compound; space group; system; theory; remark; result
orthorhombic La2GaBi; Cmcm; -; r2SCAN+rVV10; -; maximum ρλ over the transport axes 241 ×10⁻¹⁶ Ω m²
Sr2IrBe; R3m; -; DFT-r2SCAN; -; mean E_vac for a set of vacancies 1.50 eV
Si3N4; -; H migration by the interstitial mechanism, β-phase, charge +1; CCSD(T) embedded in RPA+; this method missed its lab check; Em along [0 0 1] 1.27 eV
monoclinic CeCdBr6; C2/m; -; r2SCAN with spin–orbit coupling; -; "SOC-induced valence-band spin splitting 0.00 meV; spin-splitting parameter α of the valence band 0.00 eV Å; magnitude of the conduction-band spin splitting 0.00 meV; k-linear conduction-band spin-splitting coefficient 0.00 eV Å"
Sr3Ag2Sb3; Cmcm; -; r2SCAN+rVV10; -; "real dielectric function ε1(633 nm) 8.5; imaginary permittivity ε″ at 633 nm 9.0"
tetragonal CoPt12Zn3; P4/mmm; -; DFT-r2SCAN; -; theoretical band-gap energy 0.0 eV
rhombohedral Y6TeO12; R-3; -; derived from AMSET without the carriers' screening of phonons (r2SCAN's bands fitted to HSE06's, with spin-orbit coupling), and from the phonons' Boltzmann equation (r2SCAN); -; ZT_max (n-type, T = 900 K, κph scaled from 300 K) 0.0467
TaNb2N5; Cmc21; -; DFT-PBEsol; -; ΔHf -1.0 eV atom⁻¹